## Ni$_2$RhCu (Cm, monoclinic)
r²SCAN results
plasma frequency: 5.51 eV
root-mean-square Fermi velocity: 4.29 ×10⁵ m/s
interconnect figure of merit ρλ: 8.04 ×10⁻¹⁶ Ω m²
lowest Drude plasma frequency: 4.36 eV
largest principal plasma frequency: 6.31 eV
ρλ product along the best axis: 5.93 ×10⁻¹⁶ Ω m²